Computed values

Compound; Symmetry; Theory; Remark; Result
rock-salt YP; Fm-3m; PBE; -; "cell volume V 182.1 Å³; number of atoms in the cell 8; volume per atom 22.77 Å³"
FeAu₃Cl₆; P3̄1m; r²SCAN+U+rVV10; -; "cell volume V (Z = 1) 218.1 Å³; volume per atom 21.81 Å³"
Pb2PdCl6; P21/c; HSE06; -; "cell volume V (Z = 2) 499.4 Å³; volume per atom 27.75 Å³"
MnFe; P4/mmm; r2SCAN; -; "cell volume V (2 atoms) 25.36 Å³; volume per atom 12.68 Å³"
ReMo₃S₈; P6̄m2; rev-vdW-DF2; -; "cell volume V (12 atoms) 215.8 Å³; volume per atom 17.98 Å³"
SrLuAlO₄; C2/m; r2SCAN; -; "cell volume V 323.7 Å³; number of formula units Z 4; volume per atom 11.56 Å³"
Ag₂CdSiTe₄; I4̄2m; HSE06+D3; -; "cell volume V 479.0 Å³; number of formula units Z 2; volume per atom 29.94 Å³"
SrH4O2Cl2; C2/m; HSEsol; doubtful: it relaxed to a cell whose proportions differ from the given one's by over 8%; "cell volume V 327.2 Å³; number of atoms in the cell 18"
CdHfF₆; R3̄; MACE-MPA-0 (machine-learned potential); -; "cell volume V (hexagonal axes, 24 atoms) 416.0 Å³; volume per atom 17.33 Å³"
Li2BaTe2; I4/mmm; PBEsol+D3(BJ); -; cell volume V (Z = 2) 261.0 Å³
YAg₃Al₂; P6/mmm; r2SCAN; -; cell volume V (6 atoms) 115.1 Å³
RbKSn8P6O24; R3; LAK; -; "cell volume V (hexagonal axes, 120 atoms) 2118 Å³; volume per atom 17.65 Å³"